DFT results

Compound	Symmetry	Case	Theory	Remark	Result
NaO₅PbTa	C2/c, #15	-	DFT (r2SCAN)	-	electron mass (along b) 0.30 m_e; electron mass (at 4° from [101]) 0.32 m_e; electron mass (at 2° from [10−1]) 0.61 m_e
Fm-3m YN(100) on R-3m Th3N4(0001), fit 2	-	-	r²SCAN+rVV10	-	work of separation 1.31 J/m²; shortest distance across 2.42 Å; interface dipole -0.595 eV
HfInLiS₆Zr	C2, #5	(111) face	r²SCAN+rVV10	-	surface energy 0.59 J/m2
ClOPaS	R3m, #160	-	hybrid DFT (HSE06)	-	theoretical band gap 2.79 eV
Ag₂La₂Pd	Amm2, #38	-	DFT (r2SCAN)	-	volume 25.3 Å³/atom
K₂MgPa₂Se₆	C2/m, #12	-	r²SCAN+rVV10	-	sizes of spin moments (with spin-orbit coupling, Pa) 0.89 μB
AlCr₃Mn₂Se₈	R3̄m, #166	-	DFT (r2SCAN)	-	shear modulus 30.6 GPa; Young's modulus 80.6 GPa; Poisson ratio 0.32; density 5.06 g/cm³; hydrostatic bulk modulus 74.1 GPa; universal anisotropy index 0.46
CuFeLaSi₂	I4̄m2, #119	-	DFT (r2SCAN)	-	field gradient Vzz (Cu) 0.09 ×10²¹ V/m²; field gradient's asymmetry (Cu) 0.91; quadrupole coupling size (Cu) 0.485 MHz; highest NQR line (Cu) 0.274 MHz; field gradient Vzz (Si) 3.24 ×10²¹ V/m²; field gradient's asymmetry (Si) 0.64
Ba3Ir2NbO9	P63/mmc	-	DFT (r2SCAN)	-	mean Bader basin volume (Ba) 21.6 Å³; mean Bader basin volume (Ir) 12.2 Å³; mean Bader basin volume (Nb) 8.9 Å³; mean Bader basin volume (O) 12.0 Å³
zinc hexafluoroantimonate	P1̄, #2	-	r²SCAN+rVV10	-	layer electron affinity 5.92 eV; layer thickness between outermost nuclei 7.31 Å; layer spacing in the crystal 8.11 Å; shortest contact between layers 2.81 Å
Na3VB6O13	P212121	-	DFT-PBE	it relaxed far from the starting structure	formation energy -2.37 eV/atom
As₂InKLi	C2/m, #12	-	r²SCAN+rVV10 shifted to the HSE06 gap	-	theoretical onset above band gap 0.08 eV; onset of direct absorption at 10 per μm 1.62 eV; direct absorption at 589 nm 14 per μm; efficiency of an ideal solar cell 0.5 μm thick by direct absorption 18.5 %
pseudobrookite ferric titanate	-	(100) face, top layer half a plane of Fe₂TiO₅, then Fe₂TiO₅, from the bulk band edges	r²SCAN+U	-	surface ionization energy 6.36 eV
Pt5AgSi	P4/mmm	As substituting for Si, 1 in 4	rMS-RPBEl	-	density of states within about 0.4 eV of the Fermi level 0.725 states/eV per atom
Au2Ga2Sn	P63/mmc	Si substituting for Ga, 1 in 12	DFT (LDA)	doubtful: it includes the strain energy of another functional's geometry	substitution energy 0.48 eV
ZrTe2	R-3m	-	rev-vdW-DF2	-	density of states within about 0.2 eV of the Fermi level 0.324 states/eV per atom; mean Fermi velocity 5.031 10⁵ m/s